DFT results

With r2SCAN with spin–orbit coupling, we obtain for CaGeSe$_{2}$ (space group Pm) a spin-splitting energy ΔE (VB) of 82 meV and a CB spin splitting of 88 meV.